{"formula": "LiAlSeS", "sg": "Cc", "xc": "r²SCAN", "mh at 3° to [001] [m0]": 0.94, "effective mass of holes in the b direction [m0]": 2.5, "valence-band hole effective mass at an angle of 3° to the reciprocal axis a* [m0]": 8.2}
{"formula": "Ti8V2Fe", "sg": "C2/m, no. 12", "xc": "r²SCAN", "mean atoms-in-molecules (AIM) charge on Ti [e]": 0.54, "mean atoms-in-molecules (AIM) charge on V [e]": -0.98, "mean atoms-in-molecules (AIM) charge on Fe [e]": -2.37}
{"formula": "C4H4N6O2", "sg": "P21/c", "xc": "r2SCAN+rVV10 shifted to the HSE06 gap", "n∞": 1.82, "high-frequency dielectric constant": 3.32, "index of refraction at 589 nm": 1.88, "long-wavelength birefringence": 0.367, "optical anisotropy Δn (589 nm)": 0.423, "photon energy at which the direct absorption coefficient reaches 1 μm⁻¹ [eV]": 2.79}
{"formula": "CuSi3", "sg": "P-3m1, no. 164", "xc": "r²SCAN", "heat of formation [eV atom⁻¹]": 0.08}
{"formula": "HgZn2S3", "sg": "Fdd2, no. 43", "case": "V_Zn, Wyckoff site 8a, x = 0, y = 0, z = 0.5", "xc": "r2SCAN with HSE06 band edges", "remark": "further charges may be stable", "ZPL energy for electron capture by the +2 charge state [eV]": 1.25, "Franck–Condon relaxation energy on electron trapping by the +2 charge state [eV]": 1.29, "average phonon energy for electron capture in charge state +2 [meV]": 17, "Huang–Rhys factor (lower bound) for electron capture in the +2 charge state": 78.4, "classical barrier for electron capture by multiphonon emission at a center of charge +2 [eV]": 0.00}
{"formula": "FrKN4", "sg": "I41/amd, no. 141", "xc": "r²SCAN", "magnetization M [μB per atom]": 0.27}
{"formula": "Li6Ru2O7", "sg": "P-1", "xc": "HSE06", "calculated minimum direct energy gap [eV]": 0.99}
{"formula": "Re2SCl12", "sg": "P21/m", "xc": "r2SCAN+rVV10 shifted to the HSE06 gap", "n (λ = 589 nm, E at 41° to a)": 2.19, "refractive index along the b axis at 589 nm": 2.20, "refractive index (589 nm, 44° from c)": 2.47}
{"formula": "NdAg2Ge2", "sg": "I4/mmm, no. 139", "xc": "r²SCAN", "remark": "without LO-TO splitting", "highest Γ-point phonon frequency [cm^-1]": 262}
{"formula": "La2Pd3CuGe4", "sg": "P-4m2, no. 115", "xc": "r²SCAN", "shear modulus [GPa]": 41.9, "modulus of elasticity [GPa]": 112, "Poisson's coefficient ν": 0.34, "calculated density [g/cm3]": 8.22, "B [GPa]": 113, "A^U": 0.47}
{"formula": "β-Al0.5In0.25Ga1.25O3/β-In0.25Ga1.75O3 on β-Al0.5In0.25Ga1.25O3(−201)", "xc": "a dielectric-dependent hybrid with spin–orbit coupling", "remark": "this method failed a lab check: barrier for holes", "VBO (β-Al0.5In0.25Ga1.25O3 relative to β-In0.25Ga1.75O3) [eV]": 0.030}
{"formula": "Na2AuSbCl6", "sg": "P1", "xc": "r2SCAN+rVV10", "mean atoms-in-molecules (AIM) charge on Na [e]": 0.89, "mean atoms-in-molecules (AIM) charge on Au [e]": 0.34, "mean atoms-in-molecules (AIM) charge on Sb [e]": 1.67, "mean atoms-in-molecules (AIM) charge on Cl [e]": -0.63}